First-principles data

Mg3PdRu2Sn3 [P-62m, #189] by r²SCAN -> E_hull 80 meV per atom, cohesive energy per atom 3.76 eV per atom, DOS at E_F 0.42 per eV per atom, band-structure Sommerfeld coefficient γ_band 9.00 mJ/(mol K²), D_calc 7.69 g/cm3, formation energy E_f calculated with spin–orbit coupling (SOC) -0.244 eV per atom
Au5Si3Y2 [Cmc21, #36] by r²SCAN -> E_hull 44 meV per atom, cohesive energy per atom 4.51 eV per atom, DOS at E_F 0.23 per eV per atom, band-structure Sommerfeld coefficient γ_band 5.5 mJ/(mol K²), D_calc 11.1 g/cm3, formation energy E_f calculated with spin–orbit coupling (SOC) -0.599 eV per atom
Fe2Pt9V [P4/mmm, #123] by r²SCAN -> E_hull 0.0 meV per atom, cohesive energy per atom 5.81 eV per atom, DOS at E_F 0.70 per eV per atom, band-structure Sommerfeld coefficient γ_band 19.8 mJ/(mol K²), D_calc 18.06 g/cm3, formation energy E_f calculated with spin–orbit coupling (SOC) -0.365 eV per atom
Tb2ReB6 [Pbam] by r²SCAN (remark: 4f levels left out) -> E_hull 0.0 meV per atom, DOS at E_F 0.18 per eV per atom, band-structure Sommerfeld coefficient γ_band 3.87 mJ/(mol K²), D_calc 9.61 g/cm3, formation energy E_f calculated with spin–orbit coupling (SOC) -0.669 eV per atom
LaAu2Al3 [P6/mmm] by r²SCAN -> E_hull 46 meV per atom, cohesive energy per atom 4.30 eV per atom, DOS at E_F 0.28 per eV per atom, band-structure Sommerfeld coefficient γ_band 3.96 mJ/(mol K²), D_calc 8.63 g/cm3, formation energy E_f calculated with spin–orbit coupling (SOC) -0.732 eV per atom
Ba2Pd3Sb4Zn [P-4m2, #115] by r2SCAN+rVV10 -> E_hull 32 meV per atom, cohesive energy per atom 3.89 eV per atom, DOS at E_F 0.35 per eV per atom, band-structure Sommerfeld coefficient γ_band 8.2 mJ/(mol K²), D_calc 7.80 g/cm3, formation energy E_f calculated with spin–orbit coupling (SOC) -0.817 eV per atom
CeO6U2 [Immm, #71] by r2SCAN+U -> E_hull 13 meV per atom, DOS at E_F 0.24 per eV per atom, band-structure Sommerfeld coefficient γ_band 5.22 mJ/(mol K²), D_calc 9.66 g/cm3, N(E_F) including spin-orbit coupling 0.34 per eV per atom
BaCr3F12Rb2 [R-3m, #166] by r2SCAN+U -> E_hull 32 meV per atom, DOS at E_F 0.24 per eV per atom, band-structure Sommerfeld coefficient γ_band 10.1 mJ/(mol K²), D_calc 3.99 g/cm3
Ir2Mg2Sn [Immm, #71] by r²SCAN -> E_hull 65 meV per atom, cohesive energy per atom 4.56 eV per atom, DOS at E_F 0.42 per eV per atom, band-structure Sommerfeld coefficient γ_band 4.95 mJ/(mol K²), D_calc 10.09 g/cm3, formation energy E_f calculated with spin–orbit coupling (SOC) -0.356 eV per atom
BaGe2Pd9 [I41/amd, #141] by r²SCAN -> E_hull 0.0 meV per atom, cohesive energy per atom 4.36 eV per atom, DOS at E_F 0.35 per eV per atom, band-structure Sommerfeld coefficient γ_band 9.8 mJ/(mol K²), D_calc 10.06 g/cm3
Al2GaIr2PdTi3 [Amm2, #38] by r²SCAN -> E_hull 29 meV per atom, cohesive energy per atom 5.58 eV per atom, DOS at E_F 0.23 per eV per atom, band-structure Sommerfeld coefficient γ_band 4.77 mJ/(mol K²), D_calc 9.20 g/cm3, formation energy E_f calculated with spin–orbit coupling (SOC) -0.863 eV per atom
Cu2InPd5 [I4/mmm, #139] by r²SCAN -> E_hull 59 meV per atom, cohesive energy per atom 4.09 eV per atom, DOS at E_F 0.54 per eV per atom, band-structure Sommerfeld coefficient γ_band 10.16 mJ/(mol K²), D_calc 10.93 g/cm3
Al7Ba2Cu [P-4m2, #115] by r²SCAN -> E_hull 61 meV per atom, cohesive energy per atom 3.55 eV per atom, DOS at E_F 0.34 per eV per atom, band-structure Sommerfeld coefficient γ_band 7.9 mJ/(mol K²), D_calc 3.81 g/cm3
AgCuZn [Imm2, #44] by r²SCAN -> E_hull 63 meV per atom, cohesive energy per atom 2.76 eV per atom, DOS at E_F 0.25 per eV per atom, band-structure Sommerfeld coefficient γ_band 1.80 mJ/(mol K²), D_calc 9.31 g/cm3
V2Co3Si [P63/mmc] by r²SCAN -> E_hull 71 meV per atom, cohesive energy per atom 4.99 eV per atom, DOS at E_F 0.86 per eV per atom, band-structure Sommerfeld coefficient γ_band 12.18 mJ/(mol K²), D_calc 7.33 g/cm3
Sc5In [Cm] by r²SCAN -> E_hull 74 meV per atom, cohesive energy per atom 3.94 eV per atom, DOS at E_F 0.74 per eV per atom, band-structure Sommerfeld coefficient γ_band 10.50 mJ/(mol K²), D_calc 3.91 g/cm3
Al3C3Nb4Y2 [C2/c, #15] by r²SCAN -> E_hull 0.0 meV per atom, cohesive energy per atom 6.28 eV per atom, DOS at E_F 0.48 per eV per atom, band-structure Sommerfeld coefficient γ_band 13.7 mJ/(mol K²), D_calc 5.69 g/cm3
Cu3Ga5La2 [Ibam, #72] by r²SCAN -> E_hull 0.0 meV per atom, cohesive energy per atom 3.93 eV per atom, DOS at E_F 0.40 per eV per atom, band-structure Sommerfeld coefficient γ_band 9.4 mJ/(mol K²), D_calc 7.27 g/cm3
ScVB4 [P6/mmm] by r²SCAN -> E_hull 0.0 meV per atom, cohesive energy per atom 6.46 eV per atom, DOS at E_F 0.21 per eV per atom, band-structure Sommerfeld coefficient γ_band 2.94 mJ/(mol K²), D_calc 4.39 g/cm3
AlFeSc4 [C2/c, #15] by r²SCAN -> E_hull 112 meV per atom, cohesive energy per atom 4.19 eV per atom, DOS at E_F 0.87 per eV per atom, band-structure Sommerfeld coefficient γ_band 12.30 mJ/(mol K²), D_calc 3.42 g/cm3
Mg3CuZn2 [Cmmm] by r²SCAN -> E_hull 81 meV per atom, cohesive energy per atom 2.06 eV per atom, DOS at E_F 0.30 per eV per atom, band-structure Sommerfeld coefficient γ_band 4.20 mJ/(mol K²), D_calc 4.47 g/cm3
GaPt3Si4Y2 [P-4m2, #115] by r²SCAN -> E_hull 0.0 meV per atom, cohesive energy per atom 5.70 eV per atom, DOS at E_F 0.30 per eV per atom, band-structure Sommerfeld coefficient γ_band 7.1 mJ/(mol K²), D_calc 9.11 g/cm3, formation energy E_f calculated with spin–orbit coupling (SOC) -1.017 eV per atom
Se4Ta3 [C2/m, #12] by r²SCAN -> E_hull 75 meV per atom, cohesive energy per atom 5.62 eV per atom, DOS at E_F 0.42 per eV per atom, band-structure Sommerfeld coefficient γ_band 7.00 mJ/(mol K²), D_calc 10.25 g/cm3, formation energy E_f calculated with spin–orbit coupling (SOC) -0.760 eV per atom
Ag14SnZn [Amm2, #38] by r²SCAN -> E_hull 21 meV per atom, cohesive energy per atom 2.79 eV per atom, DOS at E_F 0.29 per eV per atom, band-structure Sommerfeld coefficient γ_band 10.9 mJ/(mol K²), D_calc 10.05 g/cm3, formation energy E_f calculated with spin–orbit coupling (SOC) 0.015 eV per atom
BaLa3 [R-3m] by r²SCAN -> E_hull 81 meV per atom, cohesive energy per atom 3.38 eV per atom, DOS at E_F 1.21 per eV per atom, band-structure Sommerfeld coefficient γ_band 11.36 mJ/(mol K²), D_calc 5.38 g/cm3
Ca3Ni4Ge4 [I-43m] by r²SCAN -> E_hull 0.0 meV per atom, cohesive energy per atom 4.24 eV per atom, DOS at E_F 0.69 per eV per atom, band-structure Sommerfeld coefficient γ_band 17.8 mJ/(mol K²), D_calc 5.53 g/cm3
Rh2YZn4 [P42/mnm, #136] by r²SCAN -> E_hull 38 meV per atom, cohesive energy per atom 3.49 eV per atom, DOS at E_F 0.43 per eV per atom, band-structure Sommerfeld coefficient γ_band 7.07 mJ/(mol K²), D_calc 8.14 g/cm3
ZrTa2C3 [Immm] by r²SCAN -> E_hull 11 meV per atom, cohesive energy per atom 8.22 eV per atom, DOS at E_F 0.27 per eV per atom, band-structure Sommerfeld coefficient γ_band 3.90 mJ/(mol K²), D_calc 11.6 g/cm3, formation energy E_f calculated with spin–orbit coupling (SOC) -0.811 eV per atom
In4Mg3Zr [I4/mmm, #139] by r²SCAN -> E_hull 64 meV per atom, cohesive energy per atom 2.74 eV per atom, DOS at E_F 0.42 per eV per atom, band-structure Sommerfeld coefficient γ_band 7.92 mJ/(mol K²), D_calc 5.88 g/cm3
Au3Ba2Sb [Fmmm, #69] by r²SCAN -> E_hull 50 meV per atom, cohesive energy per atom 3.71 eV per atom, DOS at E_F 0.32 per eV per atom, band-structure Sommerfeld coefficient γ_band 4.56 mJ/(mol K²), D_calc 9.11 g/cm3, formation energy E_f calculated with spin–orbit coupling (SOC) -0.890 eV per atom
Ag4Au3 [Immm, #71] by r²SCAN -> E_hull 0.0 meV per atom, cohesive energy per atom 3.18 eV per atom, DOS at E_F 0.24 per eV per atom, band-structure Sommerfeld coefficient γ_band 3.99 mJ/(mol K²), D_calc 13.97 g/cm3, formation energy E_f calculated with spin–orbit coupling (SOC) -0.072 eV per atom
Co2Ga2HfIr2Ti [P-4m2, #115] by r²SCAN -> E_hull 0.0 meV per atom, cohesive energy per atom 5.76 eV per atom, DOS at E_F 0.30 per eV per atom, band-structure Sommerfeld coefficient γ_band 5.60 mJ/(mol K²), D_calc 12.7 g/cm3, formation energy E_f calculated with spin–orbit coupling (SOC) -0.704 eV per atom